Simulation summary

CrMoN<sub>2</sub> (space group #164) | PBE (remark: doubtful) | conventional cell volume (4 atoms) 36.51 Å³ | volume per atom 9.128 Å³
CuAgAl2O4 (space group I-4) | MACE-MPA-0 (machine-learned potential) | conventional cell volume 196.5 Å³ | number of atoms in the cell 16
ScMnInBi<sub>3</sub> (space group #129) | r2SCAN+rVV10 | conventional cell volume 298.1 Å³ | number of atoms in the cell 12 | volume per atom 24.84 Å³
ZrSn<sub>3</sub>Se<sub>8</sub> (space group #164) | rev-vdW-DF2 | conventional cell volume (Z = 1) 312.6 Å³
SrMoFeP<sub>2</sub> (space group #119) | PBEsol | conventional cell volume (Z = 2) 178.4 Å³ | volume per atom 17.84 Å³
NiBBi (space group #7) | r2SCAN+rVV10 | conventional cell volume 1205 Å³ | number of formula units Z 24
PtSi2As4 (space group P-3) | r2SCAN+rVV10 | conventional cell volume 1186 Å³ | number of atoms in the cell 56 | volume per atom 21.18 Å³
CaF6Si (space group R-3, #148) | r²SCAN | conventional cell volume (hexagonal axes, 24 atoms) 323.5 Å³
NaMgAs (space group #129) | LAK | conventional cell volume (Z = 2) 138.6 Å³ | volume per atom 23.11 Å³
double perovskite Ba<sub>2</sub>InSbO<sub>6</sub> | SevenNet-l3i5 (machine-learned potential) | conventional cell volume 592.4 Å³ | number of atoms in the cell 40
SrCd<sub>2</sub>O<sub>3</sub> (space group #164) | PET-OMAD-S (machine-learned potential) | conventional cell volume (6 atoms) 84.26 Å³ | volume per atom 14.04 Å³
VSCl (space group #59) | r2SCAN+D4 | conventional cell volume 121.5 Å³ | number of atoms in the cell 6
FeCd<sub>2</sub>Ag (space group #123) | HSE06 (remark: doubtful) | conventional cell volume (Z = 1) 72.85 Å³
Ga3AlAsP2Sb (space group Aem2) | PBEsol | conventional cell volume (32 atoms) 726.4 Å³ | volume per atom 22.70 Å³
KCdTlCl<sub>6</sub> (space group #149) | r2SCAN+SOC | conventional cell volume 272.6 Å³ | number of atoms in the cell 9 | volume per atom 30.29 Å³
Sn3Pb5Se7Te (space group Pm) | rev-vdW-DF2 | conventional cell volume (16 atoms) 468.9 Å³
SrRuSi (space group P4/nmm) | r²SCAN | conventional cell volume 153.1 Å³ | number of formula units Z 2
Ta<sub>2</sub>WCo (space group #225) | PET-OMat-S (machine-learned potential) | conventional cell volume 253.5 Å³ | number of formula units Z 4
Ti<sub>2</sub>Zr<sub>4</sub>B<sub>3</sub>C (space group #5) | r2SCAN+SOC | conventional cell volume 308.9 Å³ | number of formula units Z 2 | volume per atom 15.44 Å³
NdMn2In9 (space group Cmmm) | PBE | conventional cell volume 571.0 Å³ | number of atoms in the cell 24
Na11Zr24N36 (space group Pmmm) | r²SCAN | conventional cell volume 883.2 Å³ | number of formula units Z 1 | volume per atom 12.44 Å³
Zr<sub>3</sub>Ge<sub>3</sub>N<sub>8</sub> (space group #146) | SevenNet-0 (machine-learned potential) | conventional cell volume (hexagonal axes) 589.1 Å³ | number of formula units Z 3
CaZrTeO<sub>6</sub> (space group #149) | r2SCAN+rVV10 | conventional cell volume (9 atoms) 121.7 Å³
EuNi4Sb2 (space group I4/mcm) | r²SCAN | conventional cell volume (28 atoms) 461.2 Å³